Calculated properties

r2SCAN gives Ca2Sc2O5 in Pbam a total spin moment per formula unit of 0.00 μB.
rev-vdW-DF2 predicts that tetragonal Cr₂SSe in P4mm, no. 99 (remark: doubtful; another spin order may be lower) has a total spin moment of 0.65 μB/formula unit.
r²SCAN+rVV10 gives tetragonal water (H₂O) in P4₂nm, no. 102 a magnetic moment of 0.00 μB per formula unit.
LDA predicts that Fe5Si in P4/mmm has a magnetic moment of 10.80 μB/formula unit.
r2SCAN gives monoclinic hafnium tungstate (HfW₂O₈) in P2, no. 3 a total magnetic moment per formula unit of 0.00 μB.
r2SCAN gives trigonal PrSmO₃ in P3m1, no. 156 (remark: another spin order may be lower) a total magnetic moment of 7.0 μB/formula unit.
PBE gives orthorhombic FeRhGe in Pnma, no. 62 a magnetic moment of 0.00 μB/formula unit.
HSEsol predicts that tetragonal CaIn₄I₆ in P4/mnc, no. 128 has a net magnetic moment of 0.00 μB/formula unit.